Calculations on trigonal Ag2GeTeO6 in No. 163 with DFT (r2SCAN) yield a m_h* (ab plane) of 3.5 mₑ and a c-axis hole mass m_h,c of 1.1 mₑ. With r²SCAN+rVV10, we obtain for ZrOSCl6 in P21/c a m*_h,a of 3.3 mₑ, a hole effective mass perpendicular to the ab plane of 10 mₑ and an effective hole mass parallel to b of 31 mₑ. Calculations on monoclinic K3ReCl7 in No. 8 with r²SCAN+rVV10 yield an effective hole mass parallel to b of 16 mₑ and a hole mass 5° off the bc-plane normal of 35 mₑ. Calculations on monoclinic ordered Sb2Te1.5Se1.5 in No. 8 with r²SCAN+rVV10 yield a hole mass 22° off the bc-plane normal of 0.17 mₑ, an effective hole mass parallel to b of 0.19 mₑ and an effective hole mass along a direction tilted 22° from the c axis of 0.26 mₑ. With r²SCAN+rVV10, we obtain for trigonal ZnS2O6Cl2 in No. 147 a m_h* (ab plane) of 2.7 mₑ. Calculations on triclinic Cd4Te3O11(TeO3) in No. 2 with DFT (r2SCAN) yield a hole effective mass m_h* at 3° from [100] of 3.0 mₑ, a m_h* (25° from b*) of 7.7 mₑ and an effective hole mass 21° away from the [1−1−1] direction of 13 mₑ. Calculations on tetragonal Mg6ZnCoO8 in No. 123 with r²SCAN+U yield a m_h* (ab plane) of 3.1 mₑ and a c-axis hole mass m_h,c of 0.76 mₑ. With r²SCAN+U, we obtain for rhombohedral K4NiF6 in No. 167 a m_h* (ab plane) of 42 mₑ and a c-axis hole mass m_h,c of 42 mₑ. Calculations on orthorhombic MgCrF5 in No. 71 with r²SCAN+U yield a c-axis hole mass m_h,c of 15 mₑ, an effective hole mass parallel to b of 20 mₑ and a m*_h,a of 49 mₑ. Calculations on AuPS4 in P-1 with r²SCAN+rVV10 yield a hole effective mass at 48° from the b axis of 1.1 mₑ, a hole eff. mass (32° from ab-plane normal) of 1.3 mₑ and a hole effective mass m_h* at 29° from [100] of 1.9 mₑ. Calculations on monoclinic Li2CaAt4 in No. 12 with r²SCAN+rVV10 yield an effective hole mass along a direction tilted 2° from the c axis of 0.80 mₑ, a hole mass 2° off the bc-plane normal of 1.8 mₑ and an effective hole mass parallel to b of 2.0 mₑ. With r²SCAN+U+rVV10, we obtain for monoclinic FeBAs2O6 in No. 15 a hole effective mass m_h* at 20° from [100] of 3.2 mₑ, an effective hole mass parallel to b of 6.6 mₑ and a hole eff. mass (20° from ab-plane normal) of 10 mₑ. Calculations on triclinic BaMnP2O7 in No. 2 with r²SCAN+U yield a hole mass 43° off the bc-plane normal of 24 mₑ. With r²SCAN+rVV10, we obtain for monoclinic ordered Hf0.5Zr0.5S2 in No. 12 a hole effective mass perpendicular to the bc plane of 0.42 mₑ, a c-axis hole mass m_h,c of 1.9 mₑ and an effective hole mass parallel to b of 1.9 mₑ. With r²SCAN+U+rVV10, we obtain for monoclinic NaLiFeCl5 in No. 15 an effective hole mass 4° away from the [101] direction of 1.7 mₑ, an effective hole mass 4° away from the [10−1] direction of 15 mₑ and an effective hole mass parallel to b of 33 mₑ. Calculations on monoclinic SrMgBr4 in No. 10 with r²SCAN+rVV10 yield a hole mass 3° off the bc-plane normal of 0.56 mₑ, an effective hole mass along a direction tilted 3° from the c axis of 3.1 mₑ and an effective hole mass parallel to b of 4.0 mₑ. With r²SCAN+rVV10, we obtain for monoclinic C15H10N2O2S in No. 9 a hole eff. mass (6° from ab-plane normal) of 14 mₑ and an effective hole mass parallel to b of 27 mₑ. Calculations on monoclinic Tl3DySc2S6 in No. 12 with DFT (r2SCAN) yield a hole effective mass perpendicular to the ab plane of 0.18 mₑ, a m*_h,a of 0.73 mₑ and an effective hole mass parallel to b of 0.73 mₑ. Calculations on orthorhombic CsLi2Br3 in No. 60 with r²SCAN+rVV10 yield an effective hole mass parallel to b of 0.74 mₑ and a c-axis hole mass m_h,c of 5.0 mₑ. Calculations on monoclinic SrFeCr2O8 in No. 12 with r²SCAN+U yield an effective hole mass parallel to b of 2.4 mₑ and a hole effective mass m_h* at 9° from [100] of 43 mₑ. Calculations on monoclinic K3ErY2O6 in No. 12 with DFT (r2SCAN) yield a m*_h,a of 1.7 mₑ, an effective hole mass parallel to b of 1.8 mₑ and a hole effective mass perpendicular to the ab plane of 7.0 mₑ. With r²SCAN+rVV10, we obtain for monoclinic Tl3La2DyTe6 in No. 12 a hole eff. mass (2° from ab-plane normal) of 0.22 mₑ and a hole effective mass perpendicular to that direction of 0.31 mₑ. Calculations on monoclinic C14H10N2O9Zn in No. 15 with r²SCAN+rVV10 yield an effective hole mass along a direction tilted 2° from the c axis of 10 mₑ and a hole mass 2° off the bc-plane normal of 39 mₑ. With DFT (r2SCAN), we obtain for orthorhombic CsCdScF6 in No. 74 a m*_h,a of 1.3 mₑ, an effective hole mass parallel to b of 14 mₑ and a c-axis hole mass m_h,c of 17 mₑ. With r²SCAN+rVV10, we obtain for InPaSe3 in Cmcm a m*_h,a of 1.2 mₑ, a c-axis hole mass m_h,c of 1.4 mₑ and an effective hole mass parallel to b of 1.8 mₑ. Calculations on triclinic C10H10O4 in No. 2 with r²SCAN+rVV10 yield an effective hole mass along a direction tilted 19° from the c axis of 2.9 mₑ, a m_h* (20° from b*) of 16 mₑ and a hole mass 5° off the bc-plane normal of 22 mₑ. Calculations on monoclinic In2ZrBr2Cl4 in No. 12 with r²SCAN+rVV10 yield an effective hole mass parallel to b of 0.60 mₑ, an effective hole mass along a direction tilted 13° from the c axis of 0.93 mₑ and a hole mass 13° off the bc-plane normal of 1.4 mₑ. Calculations on RbMgScSe3 in P21/m with r²SCAN+rVV10 yield a hole mass 13° off the bc-plane normal of 0.54 mₑ, an effective hole mass parallel to b of 1.6 mₑ and an effective hole mass along a direction tilted 13° from the c axis of 2.1 mₑ. With DFT (r2SCAN), we obtain for Rb2Tl2PtO6 in C2/m an effective hole mass parallel to b of 1.4 mₑ, a hole effective mass m_h* at 7° from [100] of 3.2 mₑ and a hole eff. mass (7° from ab-plane normal) of 10 mₑ. Calculations on Tl3PrY2Te6 in C2/m with r²SCAN+rVV10 yield a hole effective mass perpendicular to the ab plane of 0.18 mₑ, a m*_h,a of 0.26 mₑ and an effective hole mass parallel to b of 0.26 mₑ. With r²SCAN+U, we obtain for hexagonal La4MnSi3O13 in No. 173 a m_h* (ab plane) of 34 mₑ and a c-axis hole mass m_h,c of 17 mₑ. Calculations on SrCaMnGaO5 in C2 with r²SCAN+U yield a hole mass 2° off the bc-plane normal of 2.2 mₑ, an effective hole mass along a direction tilted 2° from the c axis of 3.8 mₑ and an effective hole mass parallel to b of 3.9 mₑ.